First-principles data

- dirhodium trioxide (No. 60), Cl_O, position 8d, fractional coordinates 0.15, 0.11, 0.39, growth limit with the lowest E_form for this defect: r2SCAN with HSE06 band edges (remark: further charges may be stable) formation energy with Fermi level at valence band top (charge 0) 3.65 eV
- Ba3MgAu3 (C2/m): r²SCAN calculated band gap 0.00 eV
- a-Y0.6Dy0.4O1.29N0.14/GaN interface: r2SCAN with hybrid band edges (remark: a learned potential made the glass; 4f levels left out) hole barrier -0.283 eV
- vanadium dioxide fluoride (No. 9), for T = 600 K: r²SCAN lattice thermal conductivity within one 100 nm grain (a) 2.4 W/(m K), lattice thermal conductivity within one 100 nm grain (b) 2.4 W/(m K), lattice thermal conductivity within one 100 nm grain (c) 4.0 W/(m K)
- Al3GaO6 (No. 2): HSE06 electronic permittivity 3.09, refractive index 1.76, birefringence 0.019, reflectance below the gap 0.076, electronic polarisability 9.41 Å³ per formula unit
- Ti4Sr3BaO12 (No. 123), n-type carriers: r2SCAN with spin–orbit coupling highest power factor over relaxation time (300 K) 25 ×10¹⁰ W/(m K² s), highest power factor over relaxation time (600 K) 65 ×10¹⁰ W/(m K² s), highest power factor over relaxation time (900 K) 98 ×10¹⁰ W/(m K² s)
- Mn3Fe5 (Pmm2): r²SCAN net magnetic moment 0.00 μB/atom
- Rb3La3ZrSe8 (R-3m): r2SCAN+rVV10 formation energy -1.96 eV/atom
- SnRu (No. 198): r²SCAN net magnetic moment 0.00 μB/atom
- Y4SnTe4 (C2/m): r2SCAN with spin–orbit coupling (remark: The undoped crystal's own electrons and holes change the coefficient by 10 μV/K or more up to 10²⁰ per cm³ at 300 K, up to 10²⁰ at 600 K and up to 10²⁰ at 900 K, and the second set's often at heavier doping and lower temperature too. Those values, of which some even have their sign reversed, hang on the overlap, and on giving electrons and holes the same relaxation time. r2SCAN can close a real gap. HSE06 gives these bands no gap) undoped conductivity over relaxation time (best conducting, 300 K) 29 ×10¹⁸ per Ω m s, undoped conductivity over relaxation time (best conducting, 600 K) 33 ×10¹⁸ per Ω m s, undoped conductivity over relaxation time (best conducting, 900 K) 38 ×10¹⁸ per Ω m s, undoped conductivity over relaxation time (second, 300 K) 16 ×10¹⁸ per Ω m s, undoped conductivity over relaxation time (second, 600 K) 18 ×10¹⁸ per Ω m s, undoped conductivity over relaxation time (second, 900 K) 22 ×10¹⁸ per Ω m s
- TaSnS3 (No. 1): r2SCAN+rVV10 volume 22.6 Å³/atom
- PdCu2Te3 (No. 194), (0001) surface plane: r²SCAN surface energy 0.09 J/m2